When SiSe<sub>2</sub> [#14] is calculated with a photodiode's simulation (drift-diffusion, with HSE06's gap and AMSET on r2SCAN's bands), the photodiode 3 dB bandwidth is 2.65 GHz, the efficiency-bandwidth product is 2.63 GHz, the saturation photocurrent density is 187.9 A/cm² and the QE at 355 nm is 99 %. We ran a photodiode's simulation (drift-diffusion, with HSE06's gap and carriers and r2SCAN's spectrum) on Bi<sub>2</sub>SnS<sub>4</sub> [#166] and found that its photodiode 3 dB bandwidth is 4.97 GHz, its efficiency-bandwidth product is 4.97 GHz, its saturation photocurrent density is 2051.8 A/cm² and its QE at 850 nm is 100 %. We ran a photodiode's simulation (drift-diffusion, with HSE06's gap and AMSET on r2SCAN's bands) on Bi<sub>3</sub>SbS<sub>6</sub> [#11] and found that its photodiode 3 dB bandwidth is 1.40 GHz, its efficiency-bandwidth product is 1.40 GHz, its saturation photocurrent density is 293.9 A/cm² and its QE at 355 nm is 100 %. We ran a photodiode's simulation (drift-diffusion, with HSE06's gap and AMSET on r2SCAN's bands) on SiS<sub>2</sub> [#132] (wavelength: 248, thickness: 2000, diameter: 50, bias: 3, gap: HSE06, bands: semilocal) and found that its photodiode 3 dB bandwidth is 5.77 GHz, its QE at 248 nm is 97 %, its efficiency-bandwidth product is 5.62 GHz and its saturation photocurrent density is 410.5 A/cm².